Calculated properties

Ca2Pt in Pnma, orthorhombic / r²SCAN / cell volume: 311.8 Å³ / number of atoms in the cell: 12 / volume per atom: 25.98 Å³
InAl4N5 in Pna21 / HSE / cell volume: 449.2 Å³ / number of atoms in the cell: 40